formula & symmetry & theory & result \\
\hline
arsenic(III) sulfide (As$_{2}$S$_{3}$) & C2/m & r²SCAN+rVV10 & unit cell volume 435.8 Å³; number of formula units Z 4 \\
Cr6AlSn & R-3 & r2SCAN & volume of the conventional unit cell (hexagonal axes, 24 atoms) 375.8 Å³; volume per atom 15.66 Å³ \\
CuAl2-type iron digermanide & - & PBEsol & volume of the conventional unit cell (12 atoms) 164.6 Å³ \\
Ac3SiBi2 & C2/m & r2SCAN & unit cell volume 901.9 Å³; number of formula units Z 4 \\